Bi2Cd4O (#139) | MACE-MPA-0 (machine-learned potential) | V/N 24 Å^3/atom